Computed values

According to r²SCAN, the (110) face of alpha-magnesium sulphate (outermost layer O, subsurface S and 2 O, from the bulk band edges) has an E_vac − E_CBM of 4.15 eV.

At the HSE06 level, a sheet of MnRhCl6 (space group C2) (2 layers) shows an E_vac − E_CBM of 6.39 eV.

At the r²SCAN+rVV10 level, the (010) face of GeSi₅ (space group P2₁/m) (5.8 Å film, hydrogen-capped) shows an E_vac − E_CBM of 3.23 eV.

At the HSE06 level, the (110) face of Tb₃Cu₃Sb₄ (space group I-43d) (outermost layer half a plane of Sb, subsurface TbCu, from the bulk band edges) (remark: 4f levels left out) shows an E_vac − E_CBM of 4.34 eV.